Simulation summary

monoclinic LiMn4O8 (space group Cm) by r2SCAN+U+rVV10 → calculated density 4.36 g/cm3, energy above the convex hull of competing phases 50 meV atom⁻¹
orthorhombic GaNiPTa5 (space group Fmmm), no spin by r2SCAN → calculated density 14.11 g/cm3, cohesive energy (E_coh) 6.80 eV per atom, electronic density of states at the Fermi level N(EF) 0.43 per eV per atom